When FeCaOS in Cmc21 is calculated with hybrid DFT (HSE06), the total magnetic moment is 0.00 μB/formula unit.
We ran DFT (r2SCAN) on CsNdO2 in R-3m (remark: another spin order may be lower) and found that its magnetic moment is 3.0 μB per formula unit.
We ran DFT (PBE) on YCr4Al8 in I4/mmm and found that its magnetic moment is 0.00 μB/formula unit.
We ran DFT (PBEsol) on RuSiAsP in Pmc21 and found that its total magnetic moment per formula unit is 0.00 μB.
We ran DFT (r2SCAN) on Co4FeHf in F-43m and found that its magnetic moment is 8.74 μB per formula unit.
When InGaS3 in Cc is calculated with DFT (r2SCAN), the magnetic moment per formula unit is 0.00 μB.
We ran DFT (r2SCAN) on NaLa3O5 in R-3m and found that its total magnetic moment is 0.00 μB/formula unit.
We ran DFT (r2SCAN) on Nd5Ge3C in C2/m (remark: 4f moments left out; the magnetic order is undecided) and found that its net magnetic moment is 0.34 μB per formula unit.
We ran r²SCAN+rVV10 on AuKI2 in I-42m and found that its magnetic moment per formula unit is 0.00 μB.
When Nb4Zr2Sc4GeC8 in P2/m is calculated with revTPSS, the total spin moment per formula unit is 0.00 μB.
When Pt6Fe3ScZr2 in C2/m is calculated with DFT-LDA (remark: another spin order may be lower), the total magnetic moment is 6.47 μB/formula unit.
When NiZrB2 in Pnma is calculated with DFT (r2SCAN), the total magnetic moment per formula unit is 0.00 μB.
We ran hybrid DFT (HSE06) on Lu2PbF8 in P-1 and found that its total spin moment per formula unit is 0.00 μB.
We ran r²SCAN+U on tetragonal NiPr2O4 in I4/mmm (remark: 4f moments left out) and found that its total spin moment is 0.00 μB/formula unit.
We ran DFT (r2SCAN) on MnNiSe2 in R3m and found that its magnetic moment is 0.00 μB per formula unit.
We ran MS1 on Al3Fe2Mn in Cmmm and found that its magnetic moment is 0.00 μB per formula unit.
When Sr4GeSi in P4/mmm is calculated with DFT (r2SCAN), the net moment per formula unit is 0.00 μB.
When MgCr2S4 in Fd-3m is calculated with DFT (r2SCAN), the net moment per formula unit is 6.00 μB.
When MoCrMgO4 in P4122 is calculated with r²SCAN+U (remark: the magnetic order is undecided), the total magnetization is 1.50 μB per formula unit.
We ran DFT (r2SCAN) on Ti3ScN4 in Cmmm and found that its magnetic moment is 0.00 μB/formula unit.
We ran DFT (r2SCAN) on CeRhPd2 in P4/mmm and found that its total spin moment is 0.00 μB per formula unit.
When Ru2CaSrO6 in I-42m is calculated with DFT (r2SCAN) (remark: another spin order may be lower), the net moment m per formula unit is 4.01 Bohr magnetons.
We ran DFT-LDA on FeMnSSe in Pmm2 (remark: doubtful; another spin order may be lower) and found that its magnetic moment is 1.42 μB/formula unit.
We ran DFT (r2SCAN) on güggenite (MgCu2O3) and found that its net moment m per formula unit is 0.00 Bohr magnetons.